DFT results

Calculations on rhombohedral CaMgCu2 (R-3m, rhombohedral) with DFT-r2SCAN yield an energy above hull (E_hull) of 69 meV per atom, a cohesive energy (E_coh) of 2.95 eV/atom, a DOS at the Fermi level of 0.45 per eV per atom, an unrenormalized Sommerfeld coefficient γ0 of 4.24 mJ/(mol K²) and a mass density of 3.84 g/cm3.
Calculations on tetragonal Ta3Au (P4/mmm, tetragonal) with PET-OMAD-S (machine-learned potential) yield a lowest zone-centre optic mode frequency (negative when imaginary) of 105.3 cm⁻¹, a coefficient of linear expansion at 300 K averaged over the three principal axes of 8.281 10⁻⁶/K, an overall Grueneisen parameter (T = 300 K) of 2.100, a Cp (300 K) of 98.32 J/(mol K) and an entropy (298.15 K) of 163.52 J/(mol K).
With DFT-r2SCAN, we obtain for trigonal ordered Sc4.5Al1.5N (P-3m1, trigonal) a S_vib(50 K) of 7.7 J/(mol K), a S_vib(100 K) of 41.3 J/(mol K), a S_vib(200 K) of 116.9 J/(mol K), a S_vib(298 K) of 175.0 J/(mol K), a S_vib(600 K) of 289.1 J/(mol K) and a S_vib(1000 K) of 376.6 J/(mol K).
With PBEsol+DMFT, we obtain for tetragonal FeIr4 (I4/m, tetragonal) (remark: not the ground state) a Sommerfeld coefficient of 32.395 mJ/(mol K²).
Calculations on TiAgCu (I4mm) with PBEsol+DMFT yield a Sommerfeld coefficient of 10.620 mJ/(mol K²).
With PBEsol+DMFT, we obtain for tetragonal Cu2NiSn (P4/mmm, tetragonal) (-1.5% uniaxial strain along [110]) a Sommerfeld coefficient of 4.348 mJ/(mol K²).
Calculations on tetragonal Y2HfP3 (I4/mmm, tetragonal) with DFT-r2SCAN yield an energy above hull (E_hull) of 55 meV per atom, a cohesive energy (E_coh) of 5.80 eV/atom, a DOS at the Fermi level of 0.24 per eV per atom, an unrenormalized Sommerfeld coefficient γ0 of 3.36 mJ/(mol K²), a mass density of 5.94 g/cm3 and an energy of formation including the spin-orbit interaction of -1.670 eV/atom.
Calculations on trigonal Zn7Rh2 (P-31m, trigonal) with PBEsol+DMFT yield a Sommerfeld coefficient of 18.063 mJ/(mol K²).
With DFT-r2SCAN, we obtain for cubic CaPdSi (P213, cubic) an energy above hull (E_hull) of 44 meV per atom, a cohesive energy (E_coh) of 4.40 eV/atom, a DOS at the Fermi level of 0.22 per eV per atom, an unrenormalized Sommerfeld coefficient γ0 of 1.53 mJ/(mol K²) and a mass density of 4.53 g/cm3.
Calculations on tetragonal PtCrO4 (I41md, tetragonal) with DFT-r2SCAN yield an energy above hull (E_hull) of 0.0 meV per atom, a cohesive energy (E_coh) of 4.83 eV/atom, a DOS at the Fermi level of 0.31 per eV per atom, an unrenormalized Sommerfeld coefficient γ0 of 4.38 mJ/(mol K²), a mass density of 8.46 g/cm3 and an energy of formation including the spin-orbit interaction of -1.424 eV/atom.
Calculations on Mg2Zr3TiC2 (P3m1) with DFT-r2SCAN yield an energy above hull (E_hull) of 59 meV per atom, a cohesive energy (E_coh) of 5.56 eV/atom, a DOS at the Fermi level of 0.69 per eV per atom, an unrenormalized Sommerfeld coefficient γ0 of 13.04 mJ/(mol K²) and a mass density of 4.49 g/cm3.
With PBEsol+DMFT, we obtain for orthorhombic Co2IrNi3GeSi5 (Pmm2, orthorhombic) a Sommerfeld coefficient of 26.92 mJ/(mol K²).